{"formula": "tetragonal ScTiO", "sg": "P4/nmm", "xc": "vdW-DF3-opt2", "volume of the unit cell (Z = 2) [Å³]": 78.76}
{"formula": "monoclinic Na2CdSnSe4", "sg": "C2/m", "xc": "PET-OMAD-S (machine-learned potential)", "volume of the unit cell [Å³]": 381.5, "number of atoms in the cell": 16}
{"formula": "tetragonal MgFeAs", "sg": "P4/nmm", "xc": "r2SCAN meta-GGA", "volume of the unit cell (6 atoms) [Å³]": 97.14}
{"formula": "trigonal Cd3SeTe2", "sg": "P-3m1", "xc": "DFT (PBEsol)", "volume of the unit cell (6 atoms) [Å³]": 152.8}
{"formula": "cubic TiTaMoRh", "sg": "F-43m", "xc": "r2SCAN meta-GGA", "volume of the unit cell (Z = 4) [Å³]": 249.9, "volume per atom [Å³]": 15.62}
{"formula": "HfNF", "sg": "R-3m", "xc": "r2SCAN+rVV10", "volume of the unit cell (hexagonal axes, 18 atoms) [Å³]": 205.4}
{"formula": "4H-SiC", "sg": "P63mc", "xc": "DFT (PBEsol)", "volume of the unit cell [Å³]": 83.11, "number of formula units Z": 4}
{"formula": "B2 nickel monoaluminide", "xc": "MEAM (force field)", "volume of the unit cell (2 atoms) [Å³]": 23.81, "volume per atom [Å³]": 11.91}